Calculated properties

Sn2SiGeTe6 in P31m / HSE06 / near-Fermi-level density of states (DOS, window half-width ≈ 0.4 eV) 0.287 states/eV per atom
orthorhombic La1 Pt2 Sc1 in Amm2 / HISS (remark: without LO-TO splitting) / highest optical phonon frequency at Γ 183 1/cm
amorphous In74Ga26 oxide / r²SCAN+rVV10 (remark: a learned potential made the glass; this method failed its lab check; its conductivities tend to be low) / harmonic (Allen-Feldman) thermal conductivity at 600 K 0.896 W m⁻¹ K⁻¹
interface between Mg(0001) and baddeleyite-structured HfO₂(1̄11) / r²SCAN+rVV10 (remark: this method failed its lab check) / work of separation 1.02 J m⁻² / W_adh (upper limit 2 × metal surface energy) 1.02 J m⁻² / wetting angle 57 °
Na3GaV2O4 in R-3m / r2SCAN / bulk modulus 84 GPa
orthorhombic Be1 Cu2 S2 Se2 Si1 in Amm2, 1 + 1 superlattice / rMS-RPBEl (remark: doubtful: it includes the strain energy of another functional's geometry) / E_f -0.3 eV per atom
IrCo4 in I4/mmm, neutral H interstitial, 25-atom cell, Co-rich / r2SCAN (remark: doubtful: it includes the strain energy of another functional's geometry) / formation enthalpy 0.5 eV
tetragonal Cu3 Pd4 Si1 in I4/mmm / r2SCAN / Vzz at the Pd nucleus 3.84 ×10²¹ V/m² / Pd-site field-gradient asymmetry parameter 0.59 / Pd NQCC (absolute value) 61.2 MHz / highest Pd NQR frequency 17.3 MHz / Vzz at the Si nucleus 0.66 ×10²¹ V/m² / Si-site field-gradient asymmetry parameter 0.00
tetragonal Ba1 Mg2 Pt2 in I4/mmm / r2SCAN / C11 102 GPa / C12 43.1 GPa / C13 57.8 GPa / C33 114 GPa / C44 30.5 GPa / C66 34.4 GPa
tetragonal Co2 Sc1 Ti1 in P4/mmm / r2SCAN / DOS at EF 0.40 per eV per atom
orthorhombic Ba2 H4 Pd1 in Pnma, positive charge carriers (holes) / HSE06 + spin-orbit coupling / Seebeck coefficient α for a doping density of 1e+18/cm³ at 300 K 640 μV/K / Seebeck coefficient α for a doping density of 1e+19/cm³ at 300 K 443 μV/K / Seebeck coefficient α for a doping density of 1e+20/cm³ at 300 K 254 μV/K / Seebeck coefficient α for a doping density of 1e+21/cm³ at 300 K 94 μV/K
(0 0 1)-oriented orthorhombic Al2 Ba1 O4 surface in P2₁2₁2₁, Ba₂O₂ termination above Al₂O₃, from the bulk band edges / HSE06 / surface electron affinity χ 0.1 eV
La2CuNpS5 in Cmc21 / r2SCAN / density of states at the Fermi level with spin-orbit coupling 0.10 per eV per atom
rhombohedral Ga1 Sn1 Te1 in R3̄m / r²SCAN+rVV10 (remark: metallic, and in good metals electrons carry most of the heat) / ratio of bulk to shear moduli (K/G) 1.78 / compressional wave velocity 3.02 km/s / transverse sound velocity 1.71 km/s / average sound speed v_avg 1.90 km/s / θD 178 K / minimum phonon thermal conductivity 0.35 W m⁻¹ K⁻¹
(1 1 0)-oriented orthorhombic Ag2 Ge1 S2 Se1 surface in Cmc2₁, GeSeS termination above Ag / r2SCAN / specific surface energy 0.3 J m⁻²
Ti8GeSb2 in C2/m / r2SCAN / Sb NQCC (absolute value) 55.2 MHz / highest Sb NQR frequency 15.3 MHz
Rb2IrAgH6 in P-3m1 / r2SCAN / Vzz at the H nucleus 1.16 ×10²¹ V/m² / H-site field-gradient asymmetry parameter 0.04 / H NQCC (absolute value) 0.080 MHz / highest H NQR frequency 0.061 MHz
triclinic S1 Se4 Sn2 Te3 Ti2 in P1, +3.6% shear strain between [010] and [001] / PBEsol / lowest q = 0 optical phonon frequency ν_opt (minus sign if imaginary) 23.97 1/cm
cubic Ir7 Lu4 Os1 Sc4 in P4̄3m / PBEsol / total magnetic moment per atom 0.0 μ_B/atom
orthorhombic Cu2 Mo1 O4 in Fddd / r²SCAN + spin-orbit coupling / intrinsic conductivity normalised by the relaxation time τ at 900 K 0.00057 ×10¹⁸ per Ω m s
Ce2PaO6 in Immm / HSE06 / magnitude of the largest Ce magnetic moment within atomic spheres 0.50 μ_B
hexagonal Cr2 F15 Li1 Re2 in P6₃22 / r²SCAN+U / site magnetic moment (max.) 2.38 μ_B / saturation magnetization 0.00 T / energy of the lowest non-ferromagnetic order relative to the ferromagnetic state -8 meV per magnetic atom
tetragonal Al1 Cu2 In1 Se4 in I4̄, +0.75% biaxial strain in the (001) plane / TASK / theoretical Eg^dir 1.191 eV
Cu2Ga2Te3S in C2, electrons / HSE06 + spin-orbit coupling / Seebeck coefficient α for a doping density of 1e+18/cm³ at 300 K -266 μV/K / Seebeck coefficient α for a doping density of 1e+19/cm³ at 300 K -137 μV/K / Seebeck coefficient α for a doping density of 1e+20/cm³ at 300 K -71 μV/K
hexagonal In1 Si1 Sr1 in P6₃/mmc / r2SCAN / Vzz at the In nucleus 4.80 ×10²¹ V/m² / In-site field-gradient asymmetry parameter 0.00 / In NQCC (absolute value) 89.5 MHz / highest In NQR frequency 14.9 MHz / Vzz at the Si nucleus -0.87 ×10²¹ V/m² / Si-site field-gradient asymmetry parameter 0.00
orthorhombic Hf3 In2 Pd1 Pt2 Zn1 in Amm2 / r²SCAN+SOC (remark: doubtful: it includes the strain energy of another functional's geometry) / E_f -0.8 eV per atom
Er(0001) on top of CdTe(110) / r²SCAN+rVV10 / shortest interatomic distance across the interface 2.92 Å / interface dipole potential -0.801 eV
trigonal Mo1 O6 Rb1 Te1 in P312, -1% uniaxial strain along [0001] / OFR2 / V/N 17 Å³/atom
TiAl3-type Pd₃In, -2% biaxial strain in the (001) plane / PBEsol / near-Fermi-level density of states (DOS, window half-width ≈ 0.2 eV) 0.527 states/eV per atom / mean magnitude of the group velocity on the Fermi surface 5.347 10⁵ m/s / energy relative to the unstrained structure 5.535 meV atom⁻¹ / average in-plane stress (tensile positive) -2.622 GPa
monoclinic Br4 Cs2 O2 U1 in P2₁/c, at 300 K / r²SCAN+rVV10 / wavenumber below which modes carry 50% of the heat in a polycrystal with 100 nm grains 21 1/cm
PdAu5Ag4 in Cmmm / HSE06 / theoretical Eg 0.0 eV
triclinic Co1 Fe8 Pd1 Pt6 in P1̄ / HSE12s / total magnetic moment per atom 2.0 μ_B/atom